formula  space group  functional  remark  result
LiMgPO₄ (lithium magnesium phosphate)  I4̄, #82  DFT (r2SCAN)  -  net magnetic moment 0.00 μB/formula unit
Li2MgGe5  I-42d  DFT (r2SCAN)  -  net magnetic moment 0.00 μB per formula unit
γ′-Ni3Al  Pm-3m  DFT (r2SCAN)  -  magnetic moment per formula unit 0.88 μB
K2TcBr6  Fm-3m  r2SCAN+rVV10  -  total spin moment per formula unit 0.00 μB
hexagonal yttrium oxysulfide  -  DFT-PBE  -  total magnetic moment per formula unit 0.00 μB
AgScSe₂  R3m, #160  r2SCAN+rVV10  -  magnetic moment per formula unit 0.00 μB
Y₂TiNiSi₂  P4̄m2, #115  revTPSS  another spin order may be lower  net magnetic moment 1.04 μB per formula unit
Na4CuHgO3  P4/mmm  DFT (r2SCAN)  -  total magnetic moment 0.00 μB per formula unit
Tl₂Cu₂PuSe₄  C2/m, #12  r2SCAN+rVV10  -  total magnetic moment 0.00 μB/formula unit
CaBe₁₅Se₁₆  P3̄m1, #164  hybrid DFT (HSE06)  -  net magnetic moment 0.00 μB per formula unit
BiNi3O6  P-31c  r2SCAN+U+rVV10  -  total spin moment 0.00 μB per formula unit
La2MnIrN4  C2/c  DFT (r2SCAN)  the magnetic order is undecided  total spin moment 1.94 μB per formula unit